Calculations on Sc5Bi3 [Pnma] with r²SCAN yield a mean Bader basin volume (Sc) of 14.7 Å³ and a mean Bader basin volume (Bi) of 40.8 Å³.

Calculations on CaMgAg₄In₂ [#166] with r²SCAN yield a mean Bader basin volume (Ca) of 13.3 Å³, a mean Bader basin volume (Mg) of 6.4 Å³, a mean Bader basin volume (Ag) of 24.1 Å³ and a mean Bader basin volume (In) of 22.9 Å³.

Calculations on NiCrO₄ (nickel chromate) [#63] with r2SCAN+U yield a mean Bader basin volume (Ni) of 8.6 Å³, a mean Bader basin volume (Cr) of 7.1 Å³ and a mean Bader basin volume (O) of 13.4 Å³.

Calculations on Sr2Ni4SbAs3 [P-4m2] with r²SCAN yield a mean Bader basin volume (Sr) of 17.3 Å³, a mean Bader basin volume (Ni) of 14.5 Å³, a mean Bader basin volume (Sb) of 22.6 Å³ and a mean Bader basin volume (As) of 21.7 Å³.

Calculations on K₂CrNpSe₄ [#10] with r2SCAN+rVV10 yield a mean Bader basin volume (K) of 21.3 Å³, a mean Bader basin volume (Cr) of 12.2 Å³, a mean Bader basin volume (Np) of 21.3 Å³ and a mean Bader basin volume (Se) of 34.7 Å³.

Calculations on CdS (cadmium sulfide) [#186] with r2SCAN+rVV10 yield a mean Bader basin volume (Cd) of 20.5 Å³ and a mean Bader basin volume (S) of 29.6 Å³.

Calculations on Co2RhGa3 [P4/mmm] with r²SCAN yield a mean Bader basin volume (Co) of 12.0 Å³, a mean Bader basin volume (Rh) of 16.0 Å³ and a mean Bader basin volume (Ga) of 11.2 Å³.

With r2SCAN+rVV10, we obtain for Ca₃Y₂UAs₆ [#12] a mean Bader basin volume (Ca) of 14.1 Å³, a mean Bader basin volume (Y) of 15.6 Å³, a mean Bader basin volume (U) of 20.0 Å³ and a mean Bader basin volume (As) of 34.6 Å³.

With r²SCAN, we obtain for Rh₂TiIn [#225] a mean Bader basin volume (Rh) of 18.7 Å³, a mean Bader basin volume (Ti) of 9.7 Å³ and a mean Bader basin volume (In) of 14.9 Å³.

With r2SCAN+U, we obtain for SrMn₄F₁₂ [#229] a mean Bader basin volume (Sr) of 15.7 Å³, a mean Bader basin volume (Mn) of 8.6 Å³ and a mean Bader basin volume (F) of 15.1 Å³.

Calculations on Y5Al2Te [I4/mcm] with r²SCAN yield a mean Bader basin volume (Y) of 20.9 Å³, a mean Bader basin volume (Al) of 34.8 Å³ and a mean Bader basin volume (Te) of 41.7 Å³.

With r2SCAN+rVV10, we obtain for C₄N₄S₃ [#60] a mean Bader basin volume (C) of 9.3 Å³, a mean Bader basin volume (N) of 18.6 Å³ and a mean Bader basin volume (S) of 19.4 Å³.

With r²SCAN, we obtain for CuMnS₄ [#14] a mean Bader basin volume (Cu) of 11.4 Å³, a mean Bader basin volume (Mn) of 11.0 Å³ and a mean Bader basin volume (S) of 20.1 Å³.

Calculations on CaI₂·4H₂O [#14] with r2SCAN+rVV10 yield a mean Bader basin volume (Ca) of 12.8 Å³, a mean Bader basin volume (O) of 20.6 Å³, a mean Bader basin volume (H) of 2.6 Å³ and a mean Bader basin volume (I) of 54.4 Å³.

Calculations on AgInAlSe₄ [#82] with r2SCAN+rVV10 yield a mean Bader basin volume (Ag) of 22.3 Å³, a mean Bader basin volume (In) of 20.8 Å³, a mean Bader basin volume (Al) of 6.5 Å³ and a mean Bader basin volume (Se) of 33.3 Å³.

With r²SCAN, we obtain for Mg3MnIr2 [Fd-3m] a mean Bader basin volume (Mg) of 7.1 Å³, a mean Bader basin volume (Mn) of 11.4 Å³ and a mean Bader basin volume (Ir) of 34.5 Å³.

With r2SCAN+rVV10, we obtain for CsNaPdBi₂ [#63] a mean Bader basin volume (Cs) of 38.1 Å³, a mean Bader basin volume (Na) of 11.3 Å³, a mean Bader basin volume (Pd) of 25.4 Å³ and a mean Bader basin volume (Bi) of 45.1 Å³.

Calculations on Ca₃Co₂Te₂O₁₂ [#1] with r2SCAN+U yield a mean Bader basin volume (Ca) of 11.1 Å³, a mean Bader basin volume (Co) of 7.8 Å³, a mean Bader basin volume (Te) of 8.4 Å³ and a mean Bader basin volume (O) of 13.2 Å³.

Calculations on NdPtSb [P63mc] with r²SCAN yield a mean Bader basin volume (Nd) of 20.0 Å³, a mean Bader basin volume (Pt) of 26.8 Å³ and a mean Bader basin volume (Sb) of 26.3 Å³.

With r²SCAN, we obtain for Sr₂Pt₄AgZn₃ [#115] a mean Bader basin volume (Sr) of 17.8 Å³, a mean Bader basin volume (Pt) of 25.1 Å³, a mean Bader basin volume (Ag) of 19.4 Å³ and a mean Bader basin volume (Zn) of 14.1 Å³.

With r²SCAN, we obtain for Ag₂CrZr₂S₆ [#13] a mean Bader basin volume (Ag) of 18.7 Å³, a mean Bader basin volume (Cr) of 9.9 Å³, a mean Bader basin volume (Zr) of 12.6 Å³ and a mean Bader basin volume (S) of 24.8 Å³.

With r²SCAN, we obtain for Sc₂(TeO₃)₃ (scandium tellurite) [#62] a mean Bader basin volume (Sc) of 8.7 Å³, a mean Bader basin volume (Te) of 16.8 Å³ and a mean Bader basin volume (O) of 14.4 Å³.

Calculations on RuP₃ [#2] with r²SCAN yield a mean Bader basin volume (Ru) of 14.8 Å³ and a mean Bader basin volume (P) of 15.5 Å³.

Calculations on Ca2IrGa12 [P4/mmm] with r²SCAN yield a mean Bader basin volume (Ca) of 14.6 Å³, a mean Bader basin volume (Ir) of 23.2 Å³ and a mean Bader basin volume (Ga) of 19.6 Å³.

With r²SCAN, we obtain for SrLaPdGe₂ [#12] a mean Bader basin volume (Sr) of 20.1 Å³, a mean Bader basin volume (La) of 23.4 Å³, a mean Bader basin volume (Pd) of 24.8 Å³ and a mean Bader basin volume (Ge) of 28.2 Å³.

With r2SCAN+rVV10, we obtain for Nb₃TeCl₇ [#164] a mean Bader basin volume (Nb) of 13.5 Å³, a mean Bader basin volume (Te) of 36.2 Å³ and a mean Bader basin volume (Cl) of 25.9 Å³.

With r2SCAN+U, we obtain for RbBa₂PuI₈ [#10] a mean Bader basin volume (Rb) of 30.4 Å³, a mean Bader basin volume (Ba) of 30.8 Å³, a mean Bader basin volume (Pu) of 23.3 Å³ and a mean Bader basin volume (I) of 59.5 Å³.

Calculations on Ba₅MnN₅ [#12] with r²SCAN yield a mean Bader basin volume (Ba) of 32.9 Å³, a mean Bader basin volume (Mn) of 7.9 Å³ and a mean Bader basin volume (N) of 18.1 Å³.

With r²SCAN, we obtain for Ba₃Zn₄Ge₄ [#71] a mean Bader basin volume (Ba) of 27.4 Å³, a mean Bader basin volume (Zn) of 19.4 Å³ and a mean Bader basin volume (Ge) of 28.0 Å³.

Calculations on Cr2TiS4 [Cm] with r²SCAN yield a mean Bader basin volume (Cr) of 10.0 Å³, a mean Bader basin volume (Ti) of 9.3 Å³ and a mean Bader basin volume (S) of 22.5 Å³.

Calculations on YbYS₃ [#63] with r²SCAN yield a mean Bader basin volume (Yb) of 14.2 Å³, a mean Bader basin volume (Y) of 14.7 Å³ and a mean Bader basin volume (S) of 27.5 Å³.

With r2SCAN+rVV10, we obtain for C₆H₆N₄O [#14] a mean Bader basin volume (C) of 8.6 Å³, a mean Bader basin volume (H) of 4.7 Å³, a mean Bader basin volume (O) of 15.9 Å³ and a mean Bader basin volume (N) of 18.1 Å³.